Calculated properties

DFT-r2SCAN run on Ni2CuAgN (nickel copper silver nitride) (P4/mmm) finished: principal component of the electric field gradient at the nickel site = 3.93 ×10²¹ V/m², Ni-site field-gradient asymmetry parameter = 0.17, magnitude of the Ni quadrupole coupling constant = 15.4 MHz, highest Ni NQR frequency = 7.73 MHz, principal component of the electric field gradient at the copper site = 0.64 ×10²¹ V/m², Cu-site field-gradient asymmetry parameter = 0.00
DFT-r2SCAN run on CsK2PdF5 (cesium potassium palladium fluoride) (P4/mbm) finished: principal component of the electric field gradient at the cesium site = -8.34 ×10²¹ V/m², Cs-site field-gradient asymmetry parameter = 0.00, magnitude of the Cs quadrupole coupling constant = 0.691 MHz, highest Cs NQR frequency = 0.148 MHz, principal component of the electric field gradient at the potassium site = -2.04 ×10²¹ V/m², K-site field-gradient asymmetry parameter = 0.73
r2SCAN+rVV10 run on C16H17ClO6 (C2) finished: principal component of the electric field gradient at the chlorine site = 35.2 ×10²¹ V/m², Cl-site field-gradient asymmetry parameter = 0.03, magnitude of the Cl quadrupole coupling constant = 69.5 MHz, highest Cl NQR frequency = 34.8 MHz